crystal & symmetry & method & result \\
\hline
MoSr$_3$LiO$_6$ & C2/c & r²SCAN+U & unit cell volume 609.0 Å³; number of formula units Z 4 \\
VMoHfC$_2$ & R3m & DFT (PBEsol) & volume of the conventional unit cell (hexagonal axes) 177.1 Å³; number of formula units Z 3; volume per atom 11.81 Å³ \\
HgK$_2$TeSe & P2$_1$/m & r²SCAN+rVV10 & unit cell volume (10 atoms) 348.0 Å³ \\
OsLiIF$_5$ & P4/n & r2SCAN meta-GGA & unit cell volume 282.1 Å³; number of formula units Z 2 \\
AlLaO & P4/nmm & DFT (PBEsol) & cell volume (6 atoms) 131.1 Å³ \\
AlIn$_2$N$_2$As & Cm & SevenNet-0+D3(BJ) (machine-learned potential) & unit cell volume 421.6 Å³; number of atoms in the cell 24; volume per atom 17.57 Å³ \\
manganese(II) orthovanadate & I$\bar{4}$ & r²SCAN+U & unit cell volume 958.6 Å³; number of formula units Z 6 \\
Sc$_2$Ca$_3$O$_7$ & I4/mmm & HSE06 hybrid DFT & unit cell volume 325.9 Å³; number of formula units Z 2; volume per atom 13.58 Å³ \\
GaHf$_2$ & I4/mcm & DFT (PBE) & unit-cell volume (12 atoms) 237.9 Å³; volume per atom 19.82 Å³ \\
AlGa$_4$AsPSb$_3$ & P1 & PET-MAD-S 1.6+D3(BJ) (machine-learned potential) & cell volume 507.0 Å³; number of atoms in the cell 20; volume per atom 25.35 Å³ \\
MgCd3Te4 & P-4m2 & HSE06 hybrid DFT & unit cell volume 279.5 Å³; number of formula units Z 1; volume per atom 34.94 Å³ \\
NiCuF$_4$ & I4$_1$md & r2SCAN meta-GGA & volume of the conventional unit cell (24 atoms) 265.2 Å³ \\